Calculated properties

crystal	symmetry	method	unit cell volume [Å³]	number of atoms in the cell
Hf6CN2	P-31m	r²SCAN	142.1	9